DFT results

In5NP3As (space group #160) by PBEsol => cell volume (hexagonal axes, Z = 3) 715.1 Å³